B20 CrSi; PBEsol+DMFT; Sommerfeld constant: 9.358 mJ/(mol K²)
Sc3BiAs in Pnma; r²SCAN, harmonic; r2SCAN ratio of the top to the bottom of the first phonon gap (1 if gapless): 1.08; r2SCAN ZPE: 29.4 meV atom⁻¹; DFT (r2SCAN) vibrational entropy at T = 298 K: 173.0 J/(mol K)
TiSrSi₂O₇ in #63; DFT-r2SCAN; phonon entropy S_ph(50 K): 12 J/(mol K); phonon entropy S_ph(100 K): 48 J/(mol K); phonon entropy S_ph(200 K): 125 J/(mol K); phonon entropy S_ph(298 K): 191 J/(mol K); phonon entropy S_ph(600 K): 342 J/(mol K); phonon entropy S_ph(1000 K): 470 J/(mol K)
MgVGe in P4/nmm, at 6 GPa; PBEsol+DMFT; Sommerfeld constant: 4.155 mJ/(mol K²)
ordered InSb₀.₇₅As₀.₂₅ in #215; r²SCAN+rVV10; molar heat capacity at constant volume at 50 K: 22.0 J/(mol K); molar heat capacity at constant volume at 100 K: 37.4 J/(mol K); molar heat capacity at constant volume at 200 K: 46.0 J/(mol K); molar heat capacity at constant volume at 298 K: 48.0 J/(mol K); molar heat capacity at constant volume at 600 K: 49.4 J/(mol K); molar heat capacity at constant volume at 1000 K: 49.8 J/(mol K)
NiSi₂ in #58; PBEsol+DMFT; Sommerfeld constant: 2.421 mJ/(mol K²)
Ca₅P₃O₁₂F in #176; r²SCAN, harmonic; r2SCAN ratio of the top to the bottom of the first phonon gap (1 if gapless): 1.1; r2SCAN ZPE: 81.5 meV atom⁻¹; DFT (r2SCAN) vibrational entropy at T = 298 K: 386 J/(mol K); vs observed: standard entropy = 775.7 J/(mol K) for Ca10(PO4)6F2 (apatite, 298.15 K)
amorphous Ta58Bi25Zn9Ti8 oxide; r²SCAN+rVV10 (remark: a learned potential made the glass); vibrational contribution to the entropy at room temperature: 2.69 k_B per atom; zero-point energy: 66.4 meV atom⁻¹
Ga₂Ni₃Y in #191; DFT-r2SCAN; molar heat capacity at constant volume at 50 K: 39.6 J/(mol K); molar heat capacity at constant volume at 100 K: 93.6 J/(mol K); molar heat capacity at constant volume at 200 K: 130.8 J/(mol K); molar heat capacity at constant volume at 298 K: 140.4 J/(mol K); molar heat capacity at constant volume at 600 K: 147.6 J/(mol K); molar heat capacity at constant volume at 1000 K: 148.8 J/(mol K)
Ru₂TaTe₆ in #12; r²SCAN+rVV10; energy above the convex hull: 125 meV atom⁻¹; E_coh per atom: 4.38 eV atom⁻¹; electronic DOS g(E_F): 0.59 per eV per atom; γ_band: 12.51 mJ/(mol K²); ρ_calc: 8.15 g/cm^3; ΔH_f (incl. SOC): -0.289 eV atom⁻¹
CuNi₁₄Cr in #123; DFT-r2SCAN; energy above the convex hull: 34 meV atom⁻¹; E_coh per atom: 4.50 eV atom⁻¹; electronic DOS g(E_F): 1.12 per eV per atom; γ_band: 42.1 mJ/(mol K²); ρ_calc: 9.08 g/cm^3
Sn5SbSe7 in Cmcm; r²SCAN+rVV10; energy above the convex hull: 62 meV atom⁻¹; E_coh per atom: 3.38 eV atom⁻¹; electronic DOS g(E_F): 0.36 per eV per atom; γ_band: 11.2 mJ/(mol K²); ρ_calc: 6.09 g/cm^3; ΔH_f (incl. SOC): -0.367 eV atom⁻¹